First-principles data

With rigid-ion Morse (force field), we obtain for SnSi3O8 (C2) a unit cell volume of 354.5 Å³, a number of formula units Z of 2 and a volume per atom of 14.77 Å³.
Calculations on NbZrC₂ (#166) with r²SCAN yield a unit cell volume (hexagonal axes) of 145.0 Å³, a number of formula units Z of 3 and a volume per atom of 12.08 Å³.
With MACE-MPA-0 (machine-learned potential), we obtain for RuAl (Pmmn) a unit cell volume (Z = 2) of 56.84 Å³ and a volume per atom of 14.21 Å³.
Calculations on Ga₄Ti₃Sc (#51) with r²SCAN yield a unit cell volume (Z = 2) of 260.8 Å³.
Calculations on Cu₂MgGeTe₄ (#38) with SevenNet-l3i5 (machine-learned potential) yield a unit cell volume (Z = 2) of 474.7 Å³.
With r2SCAN+rVV10, we obtain for NaAgCeCl6 (P-31c) a unit cell volume (Z = 2) of 476.5 Å³.
With PET-OMat-S (machine-learned potential), we obtain for Y4PNS2 (P2/m) a unit cell volume (Z = 1) of 159.8 Å³.
With MACE-MPA-0 (machine-learned potential), we obtain for Ge2STe (R-3m) a unit cell volume (hexagonal axes) of 281.8 Å³ and a number of atoms in the cell of 12.
Calculations on KBiO2 (R-3m) with PBE+D3(BJ) yield a unit cell volume (hexagonal axes, Z = 3) of 212.5 Å³.
With GGA-PBEsol, we obtain for CdC2N2S2 (C2/c) a unit cell volume (28 atoms) of 520.8 Å³.
Calculations on PdB₂O₄ (#122) with r2SCAN0 yield a unit cell volume of 764.4 Å³, a number of atoms in the cell of 84 and a volume per atom of 9.100 Å³.
With HISS, we obtain for FeNb₅ (#65) a unit cell volume (Z = 2) of 199.2 Å³ and a volume per atom of 16.60 Å³.
Calculations on Al₃ScN₄ (#221) with RPBE yield a unit cell volume of 76.42 Å³ and a number of formula units Z of 1.
With r2SCAN+D3(BJ), we obtain for NaBC (#194) a unit cell volume of 56.11 Å³ and a number of formula units Z of 2.
Calculations on Ir₅BaB₃ (#15) with r²SCAN yield a unit cell volume (36 atoms) of 561.6 Å³.
Calculations on Zr₇HfS₄ (#8) with PET-OMat-S (machine-learned potential) yield a unit cell volume of 486.1 Å³ and a number of formula units Z of 2.